Hf6ZrTiN8 (Fm-3m) / PBE / unit cell volume (64 atoms): 734.9 Å³
SnGe2O5 (P-3) / r²SCAN+rVV10 / unit cell volume (48 atoms): 604.3 Å³ / volume per atom: 12.59 Å³
MgHgIn (P4mm, #99) / r2SCAN / unit cell volume (6 atoms): 136.3 Å³ / volume per atom: 22.72 Å³
RhSb2 (P21/c) / r2SCAN / unit cell volume: 266.0 Å³ / number of atoms in the cell: 12
YTeI (Pmmn, #59) / r²SCAN+rVV10 / unit cell volume (Z = 2): 228.4 Å³
TiNb2In (P42/mmc, #131) / PET-OMat-S (machine-learned potential) / unit cell volume: 150.0 Å³ / number of formula units Z: 2 / volume per atom: 18.75 Å³
CaCN2 (I4/mcm, #140) / r2SCAN / unit cell volume (Z = 4): 193.6 Å³ / volume per atom: 12.10 Å³
CsNaTe (P-6m2, #187) / SCAN / unit cell volume: 128.8 Å³ / number of formula units Z: 1
AgCu5 (P-3m1, #164) / EAM (force field) / unit cell volume: 78.07 Å³ / number of formula units Z: 1
Ca2RuO4 (Cmce, #64) / PBEsol (remark: doubtful) / unit cell volume: 340.4 Å³ / number of formula units Z: 4
LaBiTiO6 (P312) / PBE / unit cell volume: 132.0 Å³ / number of formula units Z: 1
Mn3Cu3SiP2 (P-62m, #189) / r2SCAN / unit cell volume: 119.2 Å³ / number of formula units Z: 1
Au2Pd2SnSb (Pmm2, #25) / PBE / unit cell volume (12 atoms): 269.3 Å³
CdHg4Se2S3 (C2) / PBEsol / unit cell volume: 534.2 Å³ / number of formula units Z: 2
Zr2TiO6 (Pbcn, #60) / r2SCAN / unit cell volume (36 atoms): 393.5 Å³
Au2Cu2Sn (I4mm, #107) / HSE06 / unit cell volume (Z = 2): 166.9 Å³ / volume per atom: 16.69 Å³
PaVO5 (C2/c) / r²SCAN+rVV10 / unit cell volume (28 atoms): 448.0 Å³ / volume per atom: 16.00 Å³
PbAl2SnO6 (Fm-3m, #225) / PBEsol / unit cell volume: 417.1 Å³ / number of formula units Z: 4
AlAgO3 (Pm-3m, #221) / PBEsol / unit cell volume (5 atoms): 60.34 Å³ / volume per atom: 12.07 Å³
In2AlGaN4 (Pm, #6) / PET-OMat-S (machine-learned potential) / unit cell volume: 107.4 Å³ / number of formula units Z: 1 / volume per atom: 13.43 Å³
CdZnO2 (Pmc21) / WC / unit cell volume (8 atoms): 109.3 Å³ / volume per atom: 13.67 Å³
Na2Pt3In (R-3m, #166) / r2SCAN / unit cell volume (hexagonal axes, Z = 3): 341.1 Å³
PbHgZn2Te2Se2 (P1, #1) / HSE06 / unit cell volume (Z = 1): 244.3 Å³ / volume per atom: 30.54 Å³
WPdAu3 (Cm, #8) / r2SCAN / unit cell volume (Z = 2): 164.3 Å³
GeTaSi2C3Sn (Cm) / PET-MAD-S 1.6 (machine-learned potential) / unit cell volume (16 atoms): 245.3 Å³
MgHg3SeSTe2 (Cm, #8) / HSE06 (remark: doubtful: two programs disagree under PBEsol) / unit cell volume: 488.1 Å³ / number of formula units Z: 2
KRbU2O6 (Fm-3m, #225) / PBEsol / unit cell volume: 635.2 Å³ / number of formula units Z: 4 / volume per atom: 15.88 Å³
Rh2In3 (P-3m1, #164) / PBEsol / unit cell volume: 94.34 Å³ / number of formula units Z: 1 / volume per atom: 18.87 Å³
MgCdGe2O6 (R3, #146) / SevenNet-0+D3(BJ) (machine-learned potential) / unit cell volume (hexagonal axes): 319.8 Å³ / number of formula units Z: 3
spinel ZnGa2O4 (Fd-3m) / HSE06 / unit cell volume (56 atoms): 579.0 Å³
NbSiCSn (R3m) / rev-vdW-DF2 / unit cell volume (hexagonal axes, 12 atoms): 196.2 Å³ / volume per atom: 16.35 Å³
Ag4AlIn3 (P-6m2, #187) / PET-OMAD-S (machine-learned potential) / unit cell volume: 152.4 Å³ / number of formula units Z: 1